DFT results

| Formula | Symmetry | System | Theory | Remark | Result | experiment |
|---|---|---|---|---|---|---|
| LiMnO(PO4) | P-1 | - | r2SCAN+U | - | vibrational entropy S_vib at T = 50 K 4.0 J/(mol K); vibrational entropy S_vib at T = 100 K 21.6 J/(mol K); vibrational entropy S_vib at T = 200 K 69.6 J/(mol K); vibrational entropy S_vib at T = 298 K 115.2 J/(mol K); vibrational entropy S_vib at T = 600 K 224.0 J/(mol K); vibrational entropy S_vib at T = 1000 K 316.8 J/(mol K) | - |
| Zr2TiGa2 | P4/mbm | (101) face, thickness t = 5.0 Å | PBEsol+DMFT | - | electronic heat capacity coefficient 10.555 mJ/(mol K²) | - |
| Pd3Pt3Ga2 | Pmmm | - | r2SCAN meta-GGA | - | energy above the convex hull 41 meV/atom; cohesive energy (E_coh) 4.83 eV atom⁻¹; DOS at the Fermi level 0.87 per eV per atom; bare electronic specific heat coefficient γ 16.40 mJ/(mol K²); density 14.66 g/cm³; formation energy with SOC -0.442 eV atom⁻¹ | - |
| SrCa8Mg4 | I4/mmm | - | r2SCAN meta-GGA | - | energy above the convex hull 49 meV/atom; cohesive energy (E_coh) 1.96 eV atom⁻¹; DOS at the Fermi level 0.86 per eV per atom; bare electronic specific heat coefficient γ 26.4 mJ/(mol K²); density 1.73 g/cm³ | - |
| MgPd2Al2 | P4/mbm | - | r2SCAN meta-GGA | - | energy above the convex hull 49 meV/atom; cohesive energy (E_coh) 4.14 eV atom⁻¹; DOS at the Fermi level 0.23 per eV per atom; bare electronic specific heat coefficient γ 2.70 mJ/(mol K²); density 6.20 g/cm³ | - |
| Y3RuIn3Si2 | P-62m | - | r2SCAN meta-GGA | - | energy above the convex hull 99 meV/atom; cohesive energy (E_coh) 4.58 eV atom⁻¹; DOS at the Fermi level 0.32 per eV per atom; bare electronic specific heat coefficient γ 6.84 mJ/(mol K²); density 6.53 g/cm³ | - |
| W2TiSe6 | P-6m2 | - | PBEsol+DMFT | - | electronic heat capacity coefficient 1.944 mJ/(mol K²) | - |
| scandium oxyiodide (ScOI) | C2/m | - | r2SCAN+rVV10 | - | Cv (T = 50 K) 19.8 J/(mol K); Cv (T = 100 K) 35.4 J/(mol K); Cv (T = 200 K) 54.3 J/(mol K); Cv (T = 298 K) 63.3 J/(mol K); Cv (T = 600 K) 71.4 J/(mol K); Cv (T = 1000 K) 73.5 J/(mol K) | - |
| ScAlTiO5 | Pnma | - | PET-MAD, harmonic, on a structure that the potential relaxed and DFT didn't | - | ω_upper/ω_lower of the lowest phonon gap (MLIP, 1 if none) 1.04; ZPE (MLIP) 76.8 meV/atom; MLIP vibrational entropy S_vib at 298 K 119.2 J/(mol K) | - |
| ScV2B6 | P63/mmc | - | PBEsol+DMFT | - | electronic heat capacity coefficient 6.408 mJ/(mol K²) | - |
| Y3PdGa5 | P-62m | - | r2SCAN meta-GGA | - | energy above the convex hull 2 meV/atom; cohesive energy (E_coh) 4.23 eV atom⁻¹; DOS at the Fermi level 0.26 per eV per atom; bare electronic specific heat coefficient γ 5.58 mJ/(mol K²); density 6.75 g/cm³ | - |
| Ni3Sn2 with Pt on 1 of 12 Ni sites | - | - | r2SCAN meta-GGA | - | relative formation volume ΔV_f/V_elements -13.7 %; Δ_fH -0.292 eV/atom; decomposition energy (compound minus competing phases) 0.0072 eV/atom | - |
| CrCo2 | Fmmm | - | PBEsol+DMFT | - | electronic heat capacity coefficient 14.013 mJ/(mol K²) | - |
| Hf2MnCo3 | P63/mmc | - | r2SCAN meta-GGA | - | energy above the convex hull 99 meV/atom; cohesive energy (E_coh) 5.29 eV atom⁻¹; DOS at the Fermi level 0.81 per eV per atom; bare electronic specific heat coefficient γ 11.46 mJ/(mol K²); density 11.61 g/cm³; formation energy with SOC -0.269 eV atom⁻¹ | - |
| Mg3Ir2In2 | R-3m | - | r2SCAN meta-GGA | - | energy above the convex hull 19 meV/atom; cohesive energy (E_coh) 3.83 eV atom⁻¹; DOS at the Fermi level 0.42 per eV per atom; bare electronic specific heat coefficient γ 6.86 mJ/(mol K²); density 8.71 g/cm³; formation energy with SOC -0.359 eV atom⁻¹ | - |
| Pb3SbBr3 | P21/m | - | r2SCAN+rVV10 | - | Cv (T = 50 K) 119.0 J/(mol K); Cv (T = 100 K) 156.8 J/(mol K); Cv (T = 200 K) 169.4 J/(mol K); Cv (T = 298 K) 172.2 J/(mol K); Cv (T = 600 K) 174.3 J/(mol K); Cv (T = 1000 K) 174.3 J/(mol K) | - |
| ditantalum nitride (Ta2N) | P-31m | - | r2SCAN, quasi-harmonic to first order, at constant pressure, with the electrons' part, if any | - | C_p(300 K) from r2SCAN 62.4 J/(mol K) | Ta2N (phase not stated): heat capacity 16.202 cal/(mol K) (298 K) |
| Ti3SnO8 | C222 | - | DFT (PBEsol) | - | directionally averaged linear coefficient of thermal expansion (CTE) at 300 K 3.349 ×10⁻⁶ K⁻¹; mean Gruneisen parameter ⟨γ⟩ (300 K) 0.697; C_p(300 K) 224.8 J/(mol K); standard entropy at 298.15 K 212.3 J/(mol K) | - |
| NbSiO4 | I41/amd | - | r2SCAN meta-GGA | - | vibrational entropy S_vib at T = 50 K 2.4 J/(mol K); vibrational entropy S_vib at T = 100 K 14.4 J/(mol K); vibrational entropy S_vib at T = 200 K 51.0 J/(mol K); vibrational entropy S_vib at T = 298 K 85.2 J/(mol K); vibrational entropy S_vib at T = 600 K 166.8 J/(mol K); vibrational entropy S_vib at T = 1000 K 236.4 J/(mol K) | - |
| Sr2Zn3Ga4Al | P-4m2 | - | r2SCAN meta-GGA | - | energy above the convex hull 11 meV/atom; cohesive energy (E_coh) 2.72 eV atom⁻¹; DOS at the Fermi level 0.30 per eV per atom; bare electronic specific heat coefficient γ 7.2 mJ/(mol K²); density 5.54 g/cm³ | - |
| ScRh2Sn2 | Pmmn | - | ab initio molecular dynamics (r2SCAN, at a learned potential's melting point) | - | enthalpy of fusion from ab initio molecular dynamics 114.5 kJ/mol; (V_liquid − V_solid)/V_solid at T_m 2.2 %; AIMD crystal volume at the calculated melting temperature 20.11 Å³/atom; AIMD liquid density at the calculated melting point 7.89 g/cm³; liquid-phase diffusion constant ⟨D⟩ averaged over all atoms at the computed melting point, from DFT-MD 0.6 10⁻⁵ cm²/s; DFT-MD melt DOS(E_F) at the computed melting point 0.54 per eV and atom | - |
| calcium iodide (CaI2) | P-3m1 | - | r2SCAN+rVV10 | - | Cv (T = 50 K) 41.4 J/(mol K); Cv (T = 100 K) 60.9 J/(mol K); Cv (T = 200 K) 70.5 J/(mol K); Cv (T = 298 K) 72.9 J/(mol K); Cv (T = 600 K) 74.4 J/(mol K); Cv (T = 1000 K) 74.7 J/(mol K) | heat capacity 77.16 J/(mol K) (single crystal, 298 K) |
| glassy tantalum titanium lanthanum oxide (Ta0.48Ti0.27La0.25O2.115) | - | - | r2SCAN+rVV10 | a learned potential made the glass | vibrational entropy at 300 K 2.50 k_B per atom; zero-point energy 68.4 meV/atom | - |
| YRh8P2 | C2/m | - | r2SCAN meta-GGA | - | energy above the convex hull 65 meV/atom; cohesive energy (E_coh) 5.59 eV atom⁻¹; DOS at the Fermi level 0.67 per eV per atom; bare electronic specific heat coefficient γ 17.5 mJ/(mol K²); density 9.96 g/cm³ | - |